Simulation summary

Mn2Co3Si (P-3m1, No. 164) | WC | magnetic moment: 9.00 μB per formula unit
Ta4Co5 (I4/mmm) | DFT (r2SCAN) | total spin moment per formula unit: 4.24 μB
CuFeV2O6 (R3) | DFT (r2SCAN) (remark: another spin order may be lower) | net moment: 6.76 μB/formula unit
Na2ZnS2 (Ibam, No. 72) | hybrid DFT (HSE06) | magnetic moment per formula unit: 0.00 μB
UMgPt6 (P4/mmm) | DFT (r2SCAN) | total moment μ_tot: 0.00 μB per formula unit
Cr3AgO8 (C2/m, No. 12) | DFT (LDA) (remark: other calculations of this phase find no net moment) | total magnetic moment: 2.94 μB/formula unit
InHf2ZrN2 (P63/mmc) | DFT (r2SCAN) | magnetic moment: 0.00 μB/formula unit
MnPtCu2 (P4/mmm, No. 123) | DFT (LDA) | total magnetic moment per formula unit: 4.45 μB
CoVI5 (P-1, No. 2) | r2SCAN+U+rVV10 | total moment μ_tot: 0.00 μB per formula unit
Li5BiO (Pnma, No. 62) | r2SCAN+rVV10 | magnetic moment: 0.00 μB/formula unit
Be3(SO4)2Cl2 (I-42d, No. 122) | hybrid DFT (HSE06) | total magnetization per formula unit: 0.00 Bohr magnetons
LiTi16Fe15 (Fm-3m, No. 225) | DFT (r2SCAN) | net magnetic moment: 0.00 μB/formula unit
LiPbF3 (Pm-3m, No. 221) | DFT (r2SCAN) | net moment: 0.00 μB/formula unit
osarsite (OsAsS) (P21/c) | DFT (r2SCAN) | total spin moment per formula unit: 0.00 μB
CdZn4S5 (I-4) | r2SCAN+rVV10 | net magnetic moment: 0.00 μB per formula unit
V2WMoO8 (P-6m2, No. 187) | DFT (PBE) (remark: another spin order may be lower) | net magnetic moment: 1.28 μB per formula unit